compound & symmetry & case & theory & result & measured \\
\hline
CoPdSe4 & P21/c & - & r²SCAN & mean net atomic charge of Co from Bader analysis 0.61 e; mean net atomic charge of Pd from Bader analysis 0.24 e; mean net atomic charge of Se from Bader analysis -0.21 e & - \\
Pnma PtSi(011) on Pnma IrGe(011) & - & - & r2SCAN+rVV10 & work of separation 3.59 J m-2; d$_{min}$ (film–substrate) 2.34 angstrom; junction contact potential 0.23 eV & - \\
In7P2Sb5 & P1 & neutral In vacancy (site 2 of 7), 28-atom cell & HSE & computed HOMO-LUMO gap 0.000 eV & - \\
RbTlIn2Cl4 & P2/m & +1.2% biaxial strain in the (010) plane & r²SCAN & computed band gap 2.45 eV & - \\
cubic strontium difluoride & - & - & r²SCAN & rigidity modulus μ of the isotropic aggregate 35.6 GPa; polycrystalline Young's modulus E 92.0 GPa; ν$_{iso}$ 0.294; stiffness matrix element C11 128 GPa; stiffness matrix element C12 47.9 GPa; stiffness matrix element C13 47.9 GPa & shear modulus = 34.6 GPa (fluorite, single crystal), Young's modulus = 89.1 GPa (300 K, Hill average of single-crystal elastic constants), Poisson's ratio = 0.29 (cubic, 293 K, polycrystal average from single-crystal data), C11 = 123.5 GPa (fluorite, single crystal, 300 K, ultrasonic), C12 = 43.05 GPa (fluorite, single crystal, 300 K, ultrasonic) \\
Na$_2$Ga$_2$OSe$_3$ & C2, no. 5 & -0.5% uniaxial strain along [010] & GGA-PBEsol & lowest zone-center optical phonon frequency (negative if imaginary) 60.10 cm⁻¹; average high-frequency dielectric constant 5.326; direction-averaged n(0) 2.308 & - \\
Cu$_2$ZnVS$_4$ & I$\bar{4}$, no. 82 & - & r²SCAN & ρ 4.184 g cm⁻³; average nearest-neighbor distance ⟨d$_{NN}$⟩ 2.270 angstrom; lattice constant a 5.303 angstrom; c-axis lattice parameter 10.49 angstrom; average nearest-neighbor distance at the 4-coordinate V site 2.251 angstrom & - \\
Mg$_3$SnCl$_8$ & R$\bar{3}$m, no. 166 & - & r2SCAN+rVV10 shifted to the HSE06 gap & lowest photon energy with direct absorption coefficient α$_{dir}$ ≥ 1 μm⁻¹ 4.47 eV; computed absorption onset energy minus bandgap 0.49 eV; lowest photon energy with direct absorption coefficient α$_{dir}$ ≥ 10 μm⁻¹ 4.56 eV; absorption coefficient at 589 nm from direct transitions 0.00 per μm; ideal solar conversion efficiency of a 0.5 micron thick PV cell without phonon-assisted absorption 0.0 % & - \\
BaAg$_2$O$_2$ & I4$_1$/amd, no. 141 & C on the O site (C$_{O}$) & r2SCAN with HSE06 band edges & (+2/+3) defect level above the top of the valence band 0.74 eV; (+2/+3) defect level below the bottom of the conduction band 2.32 eV; (+1/+2) defect level above the top of the valence band 1.10 eV; (+1/+2) defect level below the bottom of the conduction band 1.96 eV; (0/+1) defect level above the top of the valence band 1.54 eV; (0/+1) defect level below the bottom of the conduction band 1.52 eV & - \\
BaMgO$_2$ & P4/mmm, no. 123 & - & r²SCAN & compression modulus 93 GPa & - \\
AgIr2O6 & P-31m & - & r²SCAN & d ln M/d ln V 0.22; modulus of hydrostatic compression 77.8 GPa & - \\
Co$_2$Si$_3$ & P$\bar{3}$m1, no. 164 & - & r²SCAN & zz component of the Co electric-field-gradient tensor in its principal axis system 1.36 ×10²¹ V/m²; asymmetry parameter η of the Co EFG tensor 0.00; unsigned quadrupole coupling constant (QCC) of Co 13.8 MHz; highest Co NQR frequency 2.95 MHz & - \\
CaMnFeP$_2$ & I$\bar{4}$m2, no. 119 & - & HSE & computed band gap in one spin channel 0.58 eV & - \\
orthorhombic barium metatitanate & - & conduction electrons & HSE06+SOC & maximum power factor divided by relaxation time at 300 K 16 ×10¹⁰ W/(m K² s); maximum power factor divided by relaxation time at 600 K 45 ×10¹⁰ W/(m K² s); maximum power factor divided by relaxation time at 900 K 76 ×10¹⁰ W/(m K² s) & - \\
BaMo$_2$O$_2$(P$_2$O$_7$)$_2$ & P2$_1$/c, no. 14 & - & HSE & computed band gap 3.30 eV & - \\
Rb4P2S6 & P21/c & - & r2SCAN+rVV10 & ΔH$_f$ -1.13 eV per atom & - \\